Computed values

[HSE06] Ag2Al2Se3S [C2], S vacancy: E(+2/0) - E_VBM = 0.84 eV, E_CBM - E(+2/0) = 1.66 eV, E(0/−1) - E_VBM = 2.26 eV, E_CBM - E(0/−1) = 0.24 eV
[r2SCAN with HSE06 band edges] chalcopyrite silver gallium disulfide, nitrogen dopant on a sulfur site: E(0/−1) - E_VBM = 0.75 eV, E_CBM - E(0/−1) = 1.50 eV
[DD-RSH-CAM] tetragonal BaCu₂O₂ [I4₁/amd, tetragonal], oxygen vacancy (remark: further charges may be stable): E(+2/+1) - E_VBM = 0.16 eV, E_CBM - E(+2/+1) = 3.36 eV, E(+1/0) - E_VBM = 1.50 eV, E_CBM - E(+1/0) = 2.02 eV
[HSE06] AlHfO glass (atomic ratio Al:Hf:O = 25:12.5:62.5), copper in an interstitial position, site-averaged (remark: this method failed its lab check; a learned potential made the glass; the carrier often lies away from the defect): E(+3/+2) - E_VBM = 0.19 eV, E_CBM - E(+3/+2) = 5.54 eV, E(+1/0) - E_VBM = 4.94 eV, E_CBM - E(+1/0) = 0.79 eV, E(0/−1) - E_VBM = 4.53 eV, E_CBM - E(0/−1) = 1.20 eV